First-principles data

Formula & Space group & Functional & Result \\
\hline
Ca3Pd2Sb4 & C2/m & r2SCAN+rVV10 & volume of the conventional unit cell (18 atoms) 447.7 Å³ \\
trihafnium tetranitride & #10 & PBE & volume of the conventional unit cell (Z = 2) 223.7 Å³ \\
C10H8N2O3S & #2 & r2SCAN+rVV10 & volume of the conventional unit cell 451.7 Å³; number of atoms in the cell 48 \\
Sc8PTe4S3 & #166 & r2SCAN & volume of the conventional unit cell (hexagonal axes, 48 atoms) 1030 Å³ \\